DFT results

DFT-r2SCAN gives Nb5W4 [#139] a reflectivity (450 nm) of 55 %, a reflectivity (550 nm) of 57 %, a reflectivity (633 nm) of 59 % and a reflectivity (650 nm) of 59 %. DFT-r2SCAN gives IrCu2Zn8 [#71] a reflectivity (450 nm) of 55 %, a reflectivity (550 nm) of 58 %, a reflectivity (633 nm) of 67 % and a reflectivity (650 nm) of 67 %. r2SCAN+rVV10 predicts that Ag2MgAlTe4 [#82] has a reflectivity (450 nm) of 23 %, a reflectivity (550 nm) of 16 %, a reflectivity (633 nm) of 15 % and a reflectivity (650 nm) of 14 %. DFT-r2SCAN gives LaIrAl5 [#123] a reflectivity (450 nm) of 48 %, a reflectivity (550 nm) of 47 %, a reflectivity (633 nm) of 53 % and a reflectivity (650 nm) of 53 %. DFT-r2SCAN gives VRh6Pd [#123] a reflectivity (450 nm) of 76 %, a reflectivity (550 nm) of 78 %, a reflectivity (633 nm) of 77 % and a reflectivity (650 nm) of 77 %. DFT-r2SCAN predicts that BaMgCu2 [#194] has a reflectivity (450 nm) of 48 %, a reflectivity (550 nm) of 64 %, a reflectivity (633 nm) of 65 % and a reflectivity (650 nm) of 65 %. DFT-r2SCAN gives Pd2PtAg6 [#12] a reflectivity (450 nm) of 53 %, a reflectivity (550 nm) of 58 %, a reflectivity (633 nm) of 60 % and a reflectivity (650 nm) of 60 %. DFT-r2SCAN gives Ca2Pt3GeSi4 [#115] a reflectivity (450 nm) of 47 %, a reflectivity (550 nm) of 55 %, a reflectivity (633 nm) of 57 % and a reflectivity (650 nm) of 58 %. DFT-r2SCAN gives Cu4Au3Al2 [P-1] a reflectivity (450 nm) of 53 %, a reflectivity (550 nm) of 58 %, a reflectivity (633 nm) of 70 % and a reflectivity (650 nm) of 73 %. DFT-r2SCAN predicts that PdCu5Au4 [#123] has a reflectivity (450 nm) of 54 %, a reflectivity (550 nm) of 64 %, a reflectivity (633 nm) of 71 % and a reflectivity (650 nm) of 72 %. DFT-r2SCAN gives EuTiO3 [Pm-3m] a reflectivity (450 nm) of 15 %, a reflectivity (550 nm) of 10 %, a reflectivity (633 nm) of 11 % and a reflectivity (650 nm) of 11 %. DFT-r2SCAN predicts that La2Ni4PdSi3 [#115] has a reflectivity (450 nm) of 46 %, a reflectivity (550 nm) of 51 %, a reflectivity (633 nm) of 57 % and a reflectivity (650 nm) of 57 %. DFT-r2SCAN predicts that EuCuIn4 [#63] has a reflectivity (450 nm) of 67 %, a reflectivity (550 nm) of 70 %, a reflectivity (633 nm) of 72 % and a reflectivity (650 nm) of 72 %. DFT-r2SCAN predicts that AgAuZn [#8] has a reflectivity (450 nm) of 64 %, a reflectivity (550 nm) of 74 %, a reflectivity (633 nm) of 85 % and a reflectivity (650 nm) of 87 %. DFT-r2SCAN gives CaNiAs2 [#63] a reflectivity (450 nm) of 40 %, a reflectivity (550 nm) of 45 %, a reflectivity (633 nm) of 51 % and a reflectivity (650 nm) of 53 %. DFT-r2SCAN gives La2Pd4AlSi3 [#115] a reflectivity (450 nm) of 44 %, a reflectivity (550 nm) of 48 %, a reflectivity (633 nm) of 52 % and a reflectivity (650 nm) of 52 %.